Computed values

[r²SCAN+rVV10] As₄₀Se₄₀Te₂₀ glass (remark: a learned potential made the glass; this method failed its lab check; its conductivities tend to be low): Allen-Feldman thermal conductivity (600 K) = 0.141 W/(m K)
[DFT-r2SCAN] β-NaLiSO4 (P31c): hole mass (in the ab plane) = 43 m_e, hole mass (along c) = 24 m_e